First-principles data

r²SCAN with HSE06 band edges gives copper substituting for beryllium in LiBeP (P4/nmm) (at the defect's most favorable μ limit) a formation energy with Fermi level at valence band top (charge 0) of 0.62 eV and a formation energy with Fermi level at valence band top (charge -1) of 0.84 eV. r²SCAN+rVV10 shifted to the HSE06 gap predicts that InAsS₃ (Cmc2₁) has a calculated onset above band gap of 0.62 eV, an onset of direct absorption at 10 per μm of 2.42 eV, a direct absorption at 589 nm of 0.65 per μm and an efficiency of an ideal solar cell 0.5 μm thick by direct absorption of 12.9 %. r²SCAN+rVV10 gives Y6RhTe5 (C2/m) (remark: metallic, and in good metals electrons carry most of the heat) a bulk over shear modulus of 1.62, a longitudinal sound speed of 4.00 km/s, a transverse sound speed of 2.32 km/s, a mean sound speed of 2.58 km/s, a Debye temperature of 250 K and a minimum lattice thermal conductivity of 0.51 W/(m K). r2SCAN predicts that the Mg₂ZnN₂ (1 4 1) surface (Ibam) (remark: perhaps lowered by a distortion) has a surface energy of 1.19 J/m². HSE06+BSE gives Mg₂SnO₄ (Pbam) (lattice fixed to that of Cd₂SnO₄) a refractive index at 589 nm with excitons of 2.011. r2SCAN predicts that mcbirneyite (Cu₃V₂O₈) has an energy above hull of 7 meV/atom and a density of 4.50 g/cm³. As measured, it has a density of 4.5 g/cm³ (mcbirneyite, calculated from X-ray cell). r2SCAN gives Hf₄Ni₂S (C2/m) a reflectance (450 nm) of 45 %, a reflectance (550 nm) of 49 %, a reflectance (633 nm) of 54 % and a reflectance (650 nm) of 55 %. r2SCAN predicts that CeRu2Si2 (I4/mmm) has a field gradient Vzz (Ru) of 4.71 ×10²¹ V/m², a field gradient's asymmetry (Ru) of 0.00, a quadrupole coupling size (Ru) of 52.3 MHz, a highest NQR line (Ru) of 15.7 MHz, a field gradient Vzz (Si) of 2.56 ×10²¹ V/m² and a field gradient's asymmetry (Si) of 0.00.